At the r2SCAN level, V2MoPd in P4/mmm shows a cell volume of 57.13 Å³ and a number of formula units Z of 1.
According to PET-MAD-S 1.6 (machine-learned potential), Y$_2$Sc$_3$N$_5$ (yttrium scandium nitride) in C2/m has a cell volume (20 atoms) of 253.7 Å³.
According to r2SCAN, Pt$_2$TcO$_6$ (platinum technetium oxide) in P$\bar{3}$1m has a cell volume of 96.39 Å³, a number of atoms in the cell of 9 and a volume per atom of 10.71 Å³.
According to PBEsol, ordered AlP$_{0.5}$Sb$_{0.5}$ in P4/mmm has a cell volume (4 atoms) of 79.18 Å³.